compound  symmetry  method  computed electronic band gap from the Lebeda–Aschebrock–Kümmel (LAK) meta-GGA [eV]
KSrCeSbO6  R3  LAK  2.44